Boltzmann equation in r2SCAN gives Cs2Te in Pnma (remark: relaxed again to an a axis 11% longer than its try's) an average phonon linewidth-to-frequency ratio at 300 K from the Boltzmann transport equation with r2SCAN of 8.10 %.
DFT-r2SCAN predicts that tetragonal Ba5Ga2Sb in I4/mcm, #140 has an antimony 5s occupation number per atom of 1.8, a band center ε_5s − E_F of occupied Sb states of -8.85 eV, an antimony 5p occupation number per atom of 4.9 and a band center ε_5p − E_F of occupied Sb states of -2.12 eV.
DFT-r2SCAN gives orthorhombic Ga2GeTe in Fdd2, #43 (I-4-ordered) a calculated energy band gap of 0.66 eV.
r2SCAN+rVV10 with HSE06 band edges predicts that tetragonal ZnSnP2(110) deposited on palmierite-type Ba3V2O8(01-12) has a ΔE_v (ZnSnP2 relative to Ba3V2O8) of 3.16 eV and a ΔE_c (ZnSnP2 relative to Ba3V2O8) of -0.46 eV.
PET-OMAD-S (machine-learned potential) predicts that cubic Na3SbS4 in P-43m, #215 has an E_f of -0.72 eV per atom.
DFT-r2SCAN gives orthorhombic ScNb5 in Cmmm, #65 a perceptual lightness L* of 79, a CIELAB a* (+ red, − green) of 3, a CIELAB b* (+ yellow, − blue) of 3 and a chroma C* of 5.
DFT-r2SCAN predicts that Zn4Cu in I4/mmm has a V/N of 13.4 Å3/atom.
DD-RSH-CAM predicts that the point defect V_S in hexagonal La3CuGeS7 in P63, #173 (Wyckoff site 6c, atomic coordinates 0.11, 0.59, 0.73) (remark: further charges may be stable) has a (+2/0) charge transition level above the VBM of 1.26 eV and a (+2/0) charge transition level below the CBM of 1.79 eV.
PBE0 gives monoclinic RbBa2P5O15 in Pc, #7 (r2SCAN-optimized structure) a calculated energy band gap of 7.91 eV.
DFT-r2SCAN predicts that rhombohedral Ag6ClF7 in R3, #146 has a hull distance of 40 meV atom⁻¹, a cohesive energy per atom of 2.89 eV per atom and a density of 6.25 g/cc.
r2SCAN+rVV10 with HSE06 band edges predicts that the point defect Li_Mg in orthorhombic MgZnSe2 in Pmn21, #31 (at the allowed chemical potentials that minimize its formation energy) (remark: further charges may be stable) has a charge-state 0 formation energy (E_F at the VB maximum) of 1.04 eV and a charge-state -1 formation energy (E_F at the VB maximum) of 1.57 eV.
PET-OMAD-S (machine-learned potential) gives monoclinic GaAlS2Se in Cm, #8 ((100) biaxial strain, ε_∥ = +1%, ε_⊥ = 0) (remark: without LO-TO splitting) a highest optical phonon frequency at Γ of 480 cm⁻¹.
DFT-PBEsol gives tetragonal Hf4CoP in I422, #97 a lowest zone-centre optic mode frequency (negative when imaginary) of 26.47 cm⁻¹.
r2SCAN+U gives cubic Sr3Ti5O12 in Ia-3d, #230 a calculated smallest direct gap of 1.51 eV.
r2SCAN+U gives Ba2NiPoO6 in C2/m a calculated smallest direct gap of 1.30 eV and a calculated band gap in the presence of spin-orbit coupling of 1.33 eV.
r2SCAN+rVV10 predicts that C12H8BrCuN2 in P-1 has an elastic constant C45 of -0.6 GPa, an elastic constant C46 of -2.2 GPa and an elastic constant C56 of -2.1 GPa.
r2SCAN+D3(BJ) predicts that rhombohedral CdTe in R-3m, #166 has a K_0 of 23 GPa. When CdTe (zincblende, F-43m) is measured, the bulk modulus is 42 GPa.
DFT-r2SCAN predicts that hexagonal Sc4ZnC2Sb in P-6m2, #187 has a real part of the dielectric function at 633 nm of 1.7 and an imaginary part of the relative permittivity at 633 nm of 12.
DFT-r2SCAN gives chalcopyrite AgGaSe2 a NLO coefficient d_powder of 37.0 pm/V, a max. d_SHG (all polarizations parallel) of 50.5 pm/V and a Miller coefficient of 0.120 pm/V.
DFT-r2SCAN predicts that the (10-11) surface of SrPd2Cu3 in P6/mmm (ending in Cu over Pd and, on the other side, ending in Pd over SrCu2) has an averaged surface energy E_surf of 1.34 J m⁻² and a half the trace of the mean surface stress tensor (tensile positive) of 1.0 N/m.
r2SCAN+rVV10 with HSE06 band edges gives the point defect S_P in monoclinic Ba3SnP3 in P21/c, #14 (4e (0.26, 0.7, 0.87), under optimal growth conditions for forming this defect) a formation energy ΔE_f with the Fermi level at the center of the bandgap of 1.11 eV.
DFT-r2SCAN predicts that monoclinic Sr2PdSi2 in C2/m, #12 has an optical reflectivity R at 450 nm of 39 %, an optical reflectivity R at 550 nm of 44 %, an optical reflectivity R at 633 nm of 44 % and an optical reflectivity R at 650 nm of 45 %.
DFT-r2SCAN gives a dilute Ba solute on Hf's site in rock-salt HfN in Fm-3m (remark: with a chemical potential of -1.16 eV for the replaced atom) an enthalpy of dissolution of the solute from its elemental form of 3.99 eV.
r2SCAN+rVV10 gives tetragonal AgHg2InTe4 in I-42m, #121 a V_zz at the Ag nucleus of 1.30 ×10²¹ V/m², an asymmetry parameter of the electric field gradient at Ag of 0.00, a V_zz at the In nucleus of 0.26 ×10²¹ V/m², an asymmetry parameter of the electric field gradient at In of 0.00, a magnitude of e²qQ/h at the In site of 4.86 MHz and a highest zero-field quadrupole resonance frequency of the In nuclei of 0.810 MHz.
DFT-r2SCAN gives orthorhombic Ti4NiC2 in Cmcm, #63 a net magnetic moment μ of 0.00 Bohr magnetons per atom.
DFT-r2SCAN gives orthorhombic Sc5NbCo6 in Immm, #71 a K_0 of 117 GPa.
DFT-r2SCAN predicts that tetragonal Sc4IrZn3 in P4/mmm, #123 has an average Bader charge of Sc of 1.50 e, an average Bader charge of Ir of -1.99 e and an average Bader charge of Zn of -1.34 e.
r2SCAN+rVV10 gives trigonal YSb4Te7 in P-3m1, #164 a N(E_F) with SOC of 0.34 per eV per atom.
DFT-r2SCAN gives orthorhombic Ta6CoRh5 in Immm, #71 a calculated energy band gap of 0.00 eV.
DFT-HSE06 gives the (Nb_Zr + Ga_Zr) complex in baddeleyite (ZrO2) (remark: the host may rearrange around Ga_Zr–Nb_Zr(+2); the host may rearrange around Ga_Zr(+2)) an association energy for Fermi level at the host's own trapped hole's level (positive if bound) of -0.04 eV.
r2SCAN+U predicts that perovskite LuMnO3 has a mean Mn spin magnetic moment including the spin polarization it induces of 4 μB.
Boltzmann equation in the hybrid HSE06 gives tetragonal Cu2MgO4 in I41/amd, #141 a κ_L anisotropy (max/min) at 300 K from the HSE06 phonon BTE of 7.28, a smallest principal value of the HSE06 BTE lattice thermal conductivity tensor at 300 K of 6.53 W/(m K), a HSE06 average phonon linewidth-to-frequency ratio at 300 K of 0.9 % and an average κ_L at 300 K (HSE06, BTE) of 33.85 W/(m K).